First-principles data

formula; symmetry; case; functional; remark; result
Al in place of Si at the interface of PtSi(110) on Si(111); -; 1.3×10¹⁴ per cm²; HSE; "an idealized interface; the same calculation in r2SCAN failed its lab check"; "Schottky barrier height for electrons 0.64 eV; p-type SBH 0.51 eV"
BaIr2Sb2; No. 139; -; PET-OMat-S (machine-learned potential); -; lowest optical-branch frequency at the BZ center (negative for an imaginary mode) 64.94 cm^-1
AgAu4In; No. 12; -; r²SCAN; -; K0 128 GPa
LiMgBr3; No. 12; -; r2SCAN+rVV10; -; heat of formation -1.69 eV atom⁻¹
Co5AlCu; I4mm; +0.8% biaxial strain in the (001) plane; MACE-MPA-0 (machine-learned potential); -; "strain energy 0.244 meV per atom; average of the two in-plane principal stresses (tension taken as positive) 0.393 GPa"
La2Zr2O7; No. 227; under biaxial strain of -1.2% in the (111) plane; HSE; -; calculated bandgap 5.63 eV
HCoO2; P21; -; r2SCAN+rVV10; -; highest Gamma-point phonon wavenumber of the calculated cell 3072 cm^-1
La2Ir3ZnGe4; No. 115; -; r²SCAN; -; DOS at the Fermi level 0.56 per eV per atom
Sr2ZnS3; Pnma; Fe on Zn's site, in the growth that favours it most; r2SCAN with HSE06 band edges; -; "formation energy (charge +1, Fermi level at VBM) -1.45 eV; formation energy (charge 0, Fermi level at VBM) 0.01 eV; formation energy (charge -1, Fermi level at VBM) 2.79 eV"
TaPt; P4/nmm; -1.5% biaxial strain in the (100) plane; GGA-PBEsol; -; V/N 16.3 Å3/atom
CoB2O4; C2/c; -; r2SCAN+U; -; electron effective mass me* along the c direction 12 m₀
La2Ag3Au4; Fmmm; -; r²SCAN; -; "reflectance at 450 nm 46 %; reflectance at 550 nm 53 %; reflectance at 633 nm 58 %; reflectance at 650 nm 59 %"
TlSbP2S6; No. 4; P monovacancy (V(P)), Wyckoff site 2a, (x, y, z) = (0.19, 0.29, 0.33), atomic chemical potentials minimizing the defect formation energy; r2SCAN+rVV10 with HSE06 band edges; "further charges may be stable; From another starting structure this defect rearranged the whole cell, so a lower form exists, its energies are upper limits, and its levels may be wrong"; defect formation energy at mid-gap 0.99 eV
CsSr2Br5; No. 71; -; r2SCAN+rVV10; -; "K/G 2.02; speed of longitudinal sound waves 2.97 km/s; shear-wave speed cs 1.62 km/s; Debye-averaged speed of sound 1.81 km/s; TD 164 K; minimum phonon thermal conductivity 0.32 W/m-K"
(H3O)2ZrF6; No. 15; n-type carriers; HSE06 + SOC; The electrons are so heavy that they may hop rather than move in bands, which the calculation assumes; "absolute Seebeck coefficient S(T = 300 K) at doping level N = 1e+18 cm⁻³ -833 uV/K; absolute Seebeck coefficient S(T = 300 K) at doping level N = 1e+19 cm⁻³ -635 uV/K; absolute Seebeck coefficient S(T = 300 K) at doping level N = 1e+20 cm⁻³ -436 uV/K; absolute Seebeck coefficient S(T = 300 K) at doping level N = 1e+21 cm⁻³ -231 uV/K"
La2H4Se; No. 166; -; r²SCAN; -; "electric field gradient (EFG) Vzz at lanthanum nuclei 6.26 ×10²¹ V/m²; ηQ(La) 0.00; La quadrupolar coupling constant CQ (absolute value) 31.2 MHz; highest La NQR frequency 6.68 MHz; electric field gradient (EFG) Vzz at selenium nuclei 1.11 ×10²¹ V/m²; ηQ(Se) 0.00"
Sn5Se2I6; No. 12; -; HSE; -; calculated lowest direct band-gap energy E_dir 1.881 eV
Li2MoTe4; No. 121; -; PBEsol+DMFT; -; "maximum long-time d-shell magnetic moment in the paramagnetic phase 0.025 μB; largest instantaneous d-shell magnetic moment 1.786 μB"
Sr4CaNb3O12; No. 229; -; r²SCAN; -; "nearest-neighbour Nb–O distance 1.91 Å; nearest-neighbour Ca–O distance 2.18 Å; nearest-neighbour Sr–O distance 2.90 Å"
Ca5Pt2; No. 15; -; r²SCAN; without LO-TO splitting; highest Γ-point phonon frequency 229 cm^-1
FeCoSi2; No. 8; -; r²SCAN; -; "electric field gradient (EFG) Vzz at iron nuclei -4.18 ×10²¹ V/m²; ηQ(Fe) 0.11; electric field gradient (EFG) Vzz at cobalt nuclei -3.76 ×10²¹ V/m²; ηQ(Co) 0.81; Co quadrupolar coupling constant CQ (absolute value) 38.2 MHz; highest Co NQR frequency 7.60 MHz"
a-S0.49Sb0.26Se0.13Ge0.12; -; -; r2SCAN+rVV10; "a learned potential made the glass; its conductivities tend to be high"; "300 K min. thermal conductivity (Cahill-Pohl) 0.30 W/m-K; Cahill-Pohl minimum thermal conductivity at high temperature 0.31 W/m-K; longitudinal sound velocity 2.45 km/s; shear wave speed 1.35 km/s"
La2MgO2Se2; No. 115; -; r²SCAN; -; "electric field gradient (EFG) Vzz at lanthanum nuclei 8.74 ×10²¹ V/m²; ηQ(La) 0.28; La quadrupolar coupling constant CQ (absolute value) 43.5 MHz; highest La NQR frequency 9.25 MHz; electric field gradient (EFG) Vzz at magnesium nuclei -0.37 ×10²¹ V/m²; ηQ(Mg) 0.00"
tetragonal SrHfO3; No. 140; -; PET-OMat-S (machine-learned potential); -; V/N 13.9 Å3/atom